DFT results

formula & symmetry & system & method & result \\
\hline
ZrCoGe & Pnma, #62 & (010) face, 7.8 Å thick film & PBEsol+DMFT & long-time d-shell moment in the paramagnet (maximum over sites) 0.326 μB; largest instantaneous d-electron local moment 1.472 μB; quasiparticle mass renormalization 1.272 \\
Lu$_{8}$CoGe$_{3}$O$_{20}$ & P1, #1 & - & HSE06 & computed E$_{g}$ 3.08 eV \\